Calculated properties

PBE predicts that AlB₃N₂AsP in Cm, no. 8 has a volume of the conventional unit cell (16 atoms) of 246.3 Å³.
rev-vdW-DF2 predicts that tetradymite (Bi₂Te₂S) in R3̄m, no. 166 has a unit-cell volume (hexagonal axes, Z = 3) of 490.7 Å³.
MACE-MPA-0 (machine-learned potential) predicts that CuSnO₂ in P4/nmm, no. 129 has a volume of the conventional unit cell (8 atoms) of 131.8 Å³.
GFN1-xTB (tight binding) gives Ga3AlBAs5 in Imm2 a cell volume V of 422.8 Å³ and a number of atoms in the cell of 20.
PBEsol predicts that SnBi2Se4 in Cmme has a unit cell volume (28 atoms) of 797.0 Å³.
SCAN gives Ti₂Mg in I4/mmm, no. 139 a unit cell volume of 111.7 Å³ and a number of atoms in the cell of 6.
PBEsol gives La₃YLu₂Se₃S₃ in Cm, no. 8 a conventional cell volume (24 atoms) of 554.1 Å³ and a volume per atom of 23.09 Å³.
r2SCAN+rVV10 predicts that PdTa₂S₆ in C2/m, no. 12 has a unit cell volume of 363.4 Å³ and a number of atoms in the cell of 18.